Simulation summary

Compound	Symmetry	Theory	Remark	Result
SnMoSe4	P3m1	rev-vdW-DF2	-	volume of the unit cell 140.4 Å³; number of formula units Z 1; volume per atom 23.40 Å³
ReBe2	Fd-3m	GGA-PBE	-	volume of the unit cell (24 atoms) 236.4 Å³
Li$_{3}$Ti$_{3}$Ta$_{5}$Ir$_{8}$Si$_{8}$	R3m	r²SCAN	-	volume of the unit cell (hexagonal axes) 1254 Å³; number of formula units Z 3; volume per atom 15.48 Å³
ordered Sc$_{0.5}$In$_{0.5}$N	R$\bar{3}$m	PET-OMAD-S (machine-learned potential)	-	volume of the unit cell (hexagonal axes) 142.1 Å³; number of atoms in the cell 12; volume per atom 11.84 Å³
NiCuAl	P3m1	EAM (force field)	doubtful: it relaxed to a cell whose proportions differ from the given one's by over 8%	volume of the unit cell (3 atoms) 39.31 Å³
Y4RuNi3	I4/mmm	SevenNet-0 (machine-learned potential)	-	volume of the unit cell 628.4 Å³; number of atoms in the cell 32
LiICl$_{2}$	R$\bar{3}$m	r²SCAN+D4	-	volume of the unit cell (hexagonal axes) 321.6 Å³; number of formula units Z 3; volume per atom 26.80 Å³
Pb$_{5}$Ti$_{3}$Mn$_{2}$O$_{15}$	Pmm2	PBE+U	-	volume of the unit cell (Z = 1) 337.2 Å³
Mg2LaTaO6	C2/m	GGA-PBE	-	volume of the unit cell 275.9 Å³; number of formula units Z 2; volume per atom 13.80 Å³
ZrSiC2	P63mc	r²SCAN+rVV10	-	volume of the unit cell 106.1 Å³; number of formula units Z 2
Eu$_{2}$IF$_{3}$	P$\bar{3}$m1	r²SCAN+rVV10	-	volume of the unit cell (6 atoms) 116.3 Å³
DyCdGa	P$\bar{6}$2m	r²SCAN	-	volume of the unit cell 196.1 Å³; number of atoms in the cell 9
Y$_{2}$Sb$_{2}$TeI	P4/nmm	GGA-PBE	-	volume of the unit cell 374.5 Å³; number of formula units Z 2; volume per atom 31.21 Å³
SrN$_{2}$	I4/mmm	GGA-PBE	-	volume of the unit cell 93.43 Å³; number of formula units Z 2
ScSeH	P$\bar{6}$m2	HSE	-	volume of the unit cell (3 atoms) 41.37 Å³
CdGeTeO$_{6}$	P312	r²SCAN-L	-	volume of the unit cell (Z = 1) 109.3 Å³
Ti$_{5}$CN$_{4}$	P$\bar{6}$m2	GGA-PBEsol	-	volume of the unit cell 97.20 Å³; number of formula units Z 1
Tl2AgBSe4	P-1	r²SCAN+rVV10	-	volume of the unit cell 406.6 Å³; number of atoms in the cell 16; volume per atom 25.41 Å³
Co2P3O10	C2/c	r²SCAN+U	-	volume of the unit cell 907.2 Å³; number of atoms in the cell 60; volume per atom 15.12 Å³
Au$_{3}$Pd$_{2}$	I4/mmm	r²SCAN	-	volume of the unit cell 164.1 Å³; number of atoms in the cell 10
WAl$_{4}$	I4/m	GGA-PBEsol	-	volume of the unit cell (Z = 2) 151.1 Å³
Li$_{6}$Ta$_{3}$Cl$_{13}$	Fm$\bar{3}$m	r²SCAN	-	volume of the unit cell 4122 Å³; number of atoms in the cell 176; volume per atom 23.42 Å³
TiGe	P4/mmm	OFR2	-	volume of the unit cell (Z = 1) 30.96 Å³
Ir$_{4}$Ni$_{4}$Pd	I4/mmm	GGA-PBEsol	-	volume of the unit cell 227.2 Å³; number of atoms in the cell 18
alpha-MoSi$_{2}$	I4/mmm	SCAN	-	volume of the unit cell 79.87 Å³; number of formula units Z 2
Ta$_{3}$TiW$_{4}$	P4/mmm	GGA-PBEsol	-	volume of the unit cell (8 atoms) 130.2 Å³
Li3MgNi4O8	P2/m	r²SCAN	-	volume of the unit cell (Z = 1) 137.1 Å³; volume per atom 8.570 Å³
CaF2-type NiSi$_{2}$	-	GGA-PBE	-	volume of the unit cell (Z = 4) 162.0 Å³
RuCo$_{2}$Si$_{6}$	P$\bar{3}$m1	GGA-PBEsol	-	volume of the unit cell 119.0 Å³; number of formula units Z 1; volume per atom 13.22 Å³
Rb$_{2}$GeF$_{6}$	I$\bar{4}$2m	r²SCAN	-	volume of the unit cell (Z = 2) 416.3 Å³
Zr6GaSi	Pm-3	r²SCAN	-	volume of the unit cell 163.6 Å³; number of formula units Z 1; volume per atom 20.45 Å³
Hf$_{2}$Zr$_{3}$C$_{2}$N$_{3}$	Immm	PET-OMAD-S (machine-learned potential)	-	volume of the unit cell (Z = 2) 239.7 Å³